Simulation summary

Formula, Space group, Theory, Result
Hf₂C, Pnma, PBEsol, cell volume (Z = 4) 191.9 Å³
Ag8SnSe6, Pmn21, OFR2, cell volume 673.8 Å³; number of formula units Z 2